Simulation summary

formula; symmetry; functional; average distance from the Ni site to its 9 nearest neighbors [angstrom]
monoclinic Ni₂AgSn₆; No. 12; DFT (r2SCAN); 2.754